Calculated properties

Calculations on epsilon-indium monoselenide with optB88-vdW yield a volume of the unit cell of 246.5 Å³, a number of formula units Z of 4 and a volume per atom of 30.82 Å³.

Calculations on Ta3WMo4N4 (No. 99) with PET-MAD-S 1.6 (machine-learned potential) yield a volume of the unit cell of 147.3 Å³ and a number of formula units Z of 1.

With PBEsol, we obtain for Ba3NAs (No. 194) a conventional cell volume (10 atoms) of 291.4 Å³.

Calculations on ScNbO4 (C2/m) with r2SCAN yield a volume of the unit cell of 328.9 Å³ and a number of atoms in the cell of 24.